Computed values

compound	space group	system	method	remark	result
dysprosium aluminum carbide (DyAl3C3)	P63/mmc	C-site vacancy (V(C)), site 4f at 1/3 2/3 0.09	DD-RSH-CAM	further charges may be stable; By its imaginary polar vibration the perfect crystal would distort at 0 K, and these numbers are for the undistorted form; 4f levels left out	transition level above valence band (+2/+1) 0.40 eV; transition level below conduction band (+2/+1) 0.00 eV; transition level above valence band (+1/0) 0.40 eV; transition level below conduction band (+1/0) 0.00 eV
LiLuC2O6	R-3	Pb replacing Lu (Pb(Lu)), 1 in 4	DFT-PBEsol	-	substitution energy 7.14 eV
barium thorium antimonide (BaThSb2)	R-3m	-	r2SCAN+rVV10 shifted to the HSE06 gap	-	refractive index at long wavelengths 3.77; electronic permittivity 14.2; refractive index at 589 nm 3.31; birefringence at long wavelengths 0.266; birefringence at 589 nm 0.265; onset of direct absorption at 1 per μm 0.82 eV
(101) zircon-type ZrSiO4 surface	-	top layer Zr, then 2 O	DFT-r2SCAN	-	outer atoms move out from slab middle (Zr) -0.34 Å
SiS	Cmc21	-	r2SCAN+rVV10	-	electron effective mass 0.32 m_e
rhombohedral Cr2Se3	-	-	DFT-r2SCAN	-	magnetic moment 1.20 μB/atom
C-type Y2O3	-	complex formed by Ge replacing Y and Ge replacing Y (Ge(Y)–Ge(Y))	DFT-HSE06	some electrons of Ge_Y–Ge_Y(-4) may be the host's own; the host may rearrange around Ge_Y–Ge_Y(-4)	metastable transition level above valence band (-3/-4) 5.21 eV; metastable transition level below conduction band (-3/-4) 0.45 eV
titanium tin platinum telluride (TiSnPtTe6)	Cm	-	DFT (LDA)	doubtful: it includes the strain energy of another functional's geometry	formation energy -0.28 eV/atom
rubidium gold selenide (RbAuSe3)	C2/c	-	r2SCAN+rVV10	-	field gradient Vzz (Rb) 2.25 ×10²¹ V/m²; field gradient's asymmetry (Rb) 0.77; quadrupole coupling size (Rb) 7.27 MHz; highest NQR line (Rb) 3.98 MHz
lithium silver indium selenide (LiAgIn2Se4)	I-4	+1% biaxial strain in the (100) plane	AM05	-	electron effective mass 0.13 m_e
AuRhS2	R-3m	-	r2SCAN + SOC	The undoped crystal's own electrons and holes change the coefficient by 10 μV/K or more up to 10¹⁸ per cm³ at 600 K and up to 10¹⁹ at 900 K, and the second set's often at heavier doping and lower temperature too. Those values, of which some even have their sign reversed, hang on the gap, and on giving electrons and holes the same relaxation time. r2SCAN usually makes a gap too narrow. HSE06 gives these bands a gap of 1.53 eV	undoped conductivity over relaxation time (600 K) 0.0051 ×10¹⁸ per Ω m s; undoped conductivity over relaxation time (900 K) 0.15 ×10¹⁸ per Ω m s
vanadium nickel germanide (VNi15Ge4)	P4/mmm	-	DFT-r2SCAN	-	permittivity at 633 nm (ε1) -14; permittivity at 633 nm (ε2) 30